DFT results

| formula | symmetry | functional | result |
|---|---|---|---|
| PtSbSe | P2₁3, #198 | LDA | cell volume (12 atoms) 252.6 Å³; volume per atom 21.05 Å³ |
| Hg₂MgPbTe₄ | I4̄, #82 | LDA | cell volume 565.4 Å³; number of atoms in the cell 16 |
| Ca₇MoNi₁₂O₃₂ | P1, #1 | r2SCAN+U | cell volume 575.6 Å³; number of atoms in the cell 52 |
| BiCa₃I₃ | P2₁/m, #11 | r2SCAN+rVV10 | cell volume 526.1 Å³; number of atoms in the cell 14 |